Simulation summary

1. orthorhombic Li$_2$AgVO$_4$ [No. 31]: HSEsol calculated minimum direct energy gap 4.23 eV, density 4.23 g cm⁻³, ΔE vs. competing phases 12 meV atom⁻¹
2. monoclinic Ge$_5$SeS$_4$ [No. 12]: HSE06 calculated minimum direct energy gap 0.07 eV, calculated band gap including spin-orbit coupling 0.00 eV
3. orthorhombic Cs$_2$Cu(CO$_3$)$_2$ [No. 43]: r²SCAN calculated minimum direct energy gap 1.56 eV
4. ULi₂NaCl₆ [R3]: HSE06 calculated minimum direct energy gap 3.47 eV
5. trigonal WBSe$_2$S [No. 156]: HSE06+D3 calculated minimum direct energy gap 1.43 eV, calculated band gap including spin-orbit coupling 1.02 eV, density 7.60 g cm⁻³, ΔE vs. competing phases 36 meV atom⁻¹
6. Eu2TiF8 [C2/m]: HSE06 calculated minimum direct energy gap 0.16 eV
7. monoclinic Mg$_2$FeWO$_6$ [No. 14]: HSE06 calculated minimum direct energy gap 2.34 eV, calculated band gap including spin-orbit coupling 2.27 eV
8. KNaMg2Sb2 [P4mm]: HSE06 calculated minimum direct energy gap 1.66 eV, calculated band gap including spin-orbit coupling 1.43 eV, calculated E$_g$^dir (with SOC) 1.45 eV
9. orthorhombic RbKAuAs [No. 40]: r2SCAN+rVV10 calculated minimum direct energy gap 1.25 eV, calculated band gap including spin-orbit coupling 1.16 eV
10. orthorhombic IrSe$_2$ [No. 62], geometry: r2SCAN: HISS calculated minimum direct energy gap 1.14 eV
11. tetragonal Ba$_5$Bi$_2$OS [No. 123]: HSE06 calculated minimum direct energy gap 1.02 eV, calculated band gap including spin-orbit coupling 0.45 eV, calculated E$_g$^dir (with SOC) 0.45 eV
12. monoclinic CaCo$_4$O$_8$ [No. 12]: HSE06 calculated minimum direct energy gap 1.82 eV
13. orthorhombic CsPbI$_2$Br [No. 62]: HSE06 calculated minimum direct energy gap 2.42 eV
14. Li5Ti4Nb5SiO25 [P1]: HSE06 calculated minimum direct energy gap 3.97 eV
15. NiCoGaO4 [P4122]: HSE06 calculated minimum direct energy gap 3.52 eV
16. triclinic Mg(VO)$_4$(PO$_4$)$_4$ [No. 1]: HSE06 calculated minimum direct energy gap 2.29 eV
17. orthorhombic LaCmZr$_2$O$_7$ [No. 74]: HSE06 calculated minimum direct energy gap 4.91 eV, calculated band gap including spin-orbit coupling 4.35 eV
18. K2NiF4-type Ca$_2$GeO$_4$ [No. 139]: HSE06 calculated minimum direct energy gap 5.70 eV, calculated band gap including spin-orbit coupling 5.18 eV
19. livingstonite HgSb$_4$S$_8$: SCAN calculated minimum direct energy gap 1.41 eV
20. tetragonal La$_4$CmN$_5$ [No. 79]: HSE06 calculated minimum direct energy gap 0.85 eV
21. monoclinic Mn$_5$V$_4$O$_{12}$ [No. 15]: r2SCAN+U calculated minimum direct energy gap 0.67 eV
22. orthorhombic Sr$_2$ZnHfS$_5$ [No. 36]: HSE06 calculated minimum direct energy gap 2.00 eV, calculated band gap including spin-orbit coupling 1.91 eV, calculated E$_g$^dir (with SOC) 2.00 eV
23. monoclinic KH$_2$PO$_2$ [No. 15]: HSE06 calculated minimum direct energy gap 6.80 eV
24. Na2Ca3PbO6 [C2/m]: HSE06 calculated minimum direct energy gap 3.21 eV, calculated band gap including spin-orbit coupling 3.14 eV, calculated E$_g$^dir (with SOC) 3.22 eV
25. triclinic P$_4$S$_3$I$_2$ [No. 2]: HSE06 calculated minimum direct energy gap 2.89 eV, calculated band gap including spin-orbit coupling 2.85 eV, calculated E$_g$^dir (with SOC) 2.85 eV
26. monoclinic BiAsO$_3$ [No. 14]: HSE06 calculated minimum direct energy gap 4.07 eV, calculated band gap including spin-orbit coupling 3.20 eV, calculated E$_g$^dir (with SOC) 3.57 eV
27. AgPaSiO5 [C2/c]: HSE06 calculated minimum direct energy gap 4.57 eV, calculated band gap including spin-orbit coupling 4.35 eV, calculated E$_g$^dir (with SOC) 4.41 eV
28. monoclinic TlHgSnBr$_5$ [No. 15]: r2SCAN+rVV10 calculated minimum direct energy gap 1.86 eV, calculated band gap including spin-orbit coupling 1.78 eV
29. orthorhombic Y$_3$O$_4$Br [No. 63]: HSE06 calculated minimum direct energy gap 5.78 eV, calculated band gap including spin-orbit coupling 5.78 eV
30. BaSr2Cr2O8 [C2]: HSE06 calculated minimum direct energy gap 2.30 eV
31. EuInBr3 [Cmcm]: r2SCAN+rVV10 calculated minimum direct energy gap 0.57 eV
32. KRuTeO6 [P312]: HSE06 calculated minimum direct energy gap 2.43 eV